Computed values

Zn₄Ca₃Sr₂ in P2₁/c, #14 by DFT-r2SCAN -> volume per atom 30.2 Å^3/atom
LuFrSe₂ in R3̄m, #166 by PET-MAD-S 1.6 (machine-learned potential) -> C44 15.61 GPa, ν (Hill average) 0.252, longitudinal wave speed cL in a polycrystal 2.930 km/s, transverse elastic wave velocity in the polycrystal 1.688 km/s, Debye temperature from elastic constants 174.6 K
GaPdAg₂F₆ in P1̄, #2 by DFT-r2SCAN -> Ag 4d PDOS per atom integrated over occupied states 9.9, VBM-referenced center of mass of the occupied Ag 4d partial DOS -1.98 eV, Pd 4d PDOS per atom integrated over occupied states 8.9, VBM-referenced center of mass of the occupied Pd 4d partial DOS -1.12 eV, Ga 4s PDOS per atom integrated over occupied states 0.4, VBM-referenced center of mass of the occupied Ga 4s partial DOS -8.01 eV
Co₄LaB in P6/mmm, #191 by DFT-r2SCAN -> average net Bader charge per La atom 1.36 e, average net Bader charge per Co atom -0.21 e, average net Bader charge per B atom -0.53 e